Calculated properties

Mg$_{12}$Se$_{2}$S$_{21}$ in P3, no. 143, temperature: 300
functional: HSE06
c-axis lattice thermal conductivity at 300 K from the Boltzmann transport equation with HSE06: 1.61 W/m·K

AgCuHgSnS4 in I-4, temperature: 300
functional: HSE06
c-axis lattice thermal conductivity at 300 K from the Boltzmann transport equation with HSE06: 1.28 W/m·K